With G0W0+BSE, we obtain for HfO8SnZr2 in P-42m, no. 111 a refractive index at 589 nm including excitonic effects of 2.328.

With HSE06+BSE, we obtain for Mg2O4Si in Fd-3m, no. 227 ((110) plane strained biaxially by +3%, remaining dimensions unchanged) a refractive index at 589 nm including excitonic effects of 1.761. In experiments on unstrained Mg2O4Si (olivine), the refractive index is 1.651 (at 589 nm, mean index).